Computed values

| Compound | Space group | Case | Theory | Remark | Result |
|---|---|---|---|---|---|
| EuLaI4 | C2/c | - | PBEsol | doubtful | electronic density of states near the Fermi level (within about 0.4 eV) 0.641 states/eV per atom |
| Ni3AgIn4 | P4/mmm | P4/mmm order with 50% unlike pairs | LDA | - | electronic density of states near the Fermi level (within about 0.4 eV) 0.418 states/eV per atom |
| gamma-Ti3O5 | C2/c | Se substituting for O (site 1 of 3), 1 in 20 | GFN1-xTB (tight binding) | doubtful: the average over energy may be far from the value at the Fermi level itself, and can even change the other way | electronic density of states near the Fermi level (within about 0.4 eV) 1.393 states/eV per atom |
| orthorhombic Ir₃Ni₃Zr₂ | Pmmm | Fe-for-Ir substitution (Fe_Ir) (site 3 of 3), 16.7% Fe | r²SCAN | - | electronic density of states near the Fermi level (within about 0.4 eV) 0.515 states/eV per atom; spin polarisation of the electronic states near the Fermi level -29.07 %; total spin moment ms of the cell 5.282 μ_B; largest atomic spin magnetic moment 2.843 μ_B |
| Nb3In | Pm-3n | Re substituting for Nb, 1 in 24 | r²SCAN | - | electronic density of states near the Fermi level (within about 0.4 eV) 1.180 states/eV per atom |
| rhombohedral Pt₃RhSc₃ | R3̄ | Zr-for-Sc substitution (Zr_Sc), 3.33% Zr | PBEsol | - | electronic density of states near the Fermi level (within about 0.4 eV) 0.509 states/eV per atom |
| orthorhombic Mg₃Sr₄ | Cmmm | Li-for-Mg substitution (Li_Mg), 1 in 12 | HSE06 | - | electronic density of states near the Fermi level (within about 0.4 eV) 0.893 states/eV per atom |
| trigonal HfRh₉V₂ | P3̄m1 | -0.8% biaxial strain in the (0001) plane | vdW-DF | - | electronic density of states near the Fermi level (within about 0.4 eV) 0.733 states/eV per atom |
| In6N2P2SbAs | P1 | - | LDA | - | electronic density of states near the Fermi level (within about 0.4 eV) 0.091 states/eV per atom |
| monoclinic ordered Ta₀.₂₅Nb₀.₇₅As | P2₁/m | at 3 GPa | r²SCAN | - | electronic density of states near the Fermi level (within about 0.4 eV) 0.477 states/eV per atom |
| Ti2NbV3N6 | R3 | - | MS-PBEl | - | electronic density of states near the Fermi level (within about 0.4 eV) 0.544 states/eV per atom |
| delta-Sb₂Te | - | Mn-for-Sb substitution (Mn_Sb) (site 3 of 3), 1 in 24 | HSE06 | - | electronic density of states near the Fermi level (within about 0.4 eV) 0.166 states/eV per atom; spin polarisation of the electronic states near the Fermi level 24.56 %; total spin moment ms of the cell 4.753 μ_B; largest atomic spin magnetic moment 4.404 μ_B |
| Ta4Mo | P-1 | - | LDA | - | electronic density of states near the Fermi level (within about 0.4 eV) 1.032 states/eV per atom |
| Co3Ag2Cu2 | R3m | - | PBEsol | - | electronic density of states near the Fermi level (within about 0.4 eV) 0.765 states/eV per atom; spin polarisation of the electronic states near the Fermi level -58.28 %; largest atomic spin magnetic moment 1.712 μ_B |
| orthorhombic PtSi | Pnma | - | r²SCAN | - | electronic density of states near the Fermi level (within about 0.4 eV) 0.238 states/eV per atom |
| rhombohedral Ga₇N₄P₂Sb | R3m | - | SG4 | - | electronic density of states near the Fermi level (within about 0.4 eV) 0.125 states/eV per atom |
| monoclinic CaIn₆Pd₆ | C2/m | neutral In-on-Pd antisite (In_Pd) (site 1 of 2), 26-atom cell | PBEsol | - | electronic density of states near the Fermi level (within about 0.4 eV) 0.440 states/eV per atom |
| orthorhombic AsHfRh | Pnma | neutral B interstitial defect (Bᵢ), 24-atom cell | HSE06 | - | electronic density of states near the Fermi level (within about 0.4 eV) 0.263 states/eV per atom |
| trigonal As₂CrHf | P3̄m1 | +2% biaxial strain in the (0001) plane | r2SCAN+SOC | - | electronic density of states near the Fermi level (within about 0.4 eV) 0.457 states/eV per atom; largest atomic spin magnetic moment 3.282 μ_B; maximum on-site orbital magnetic moment (absolute value) 0.017 μ_B |
| CoNiGa2 | P4/mmm | 1 + 1 superlattice | WC | - | electronic density of states near the Fermi level (within about 0.4 eV) 0.517 states/eV per atom |
| tetragonal Cu₅Rh₄ | I4/mmm | - | MS1 | - | electronic density of states near the Fermi level (within about 0.4 eV) 1.039 states/eV per atom |
| rhombohedral Bi₂P₆Sn₃ | R3m | - | PBEsol | - | electronic density of states near the Fermi level (within about 0.4 eV) 0.280 states/eV per atom |
| Sc2Fe2CSn2 | C2/m | no spin | MVS | - | electronic density of states near the Fermi level (within about 0.4 eV) 0.759 states/eV per atom |
| Mg6GaO8 | Fm-3m | neutral Mg vacancy, 30-atom cell | vdW-DF-C09 | - | electronic density of states near the Fermi level (within about 0.4 eV) 0.743 states/eV per atom |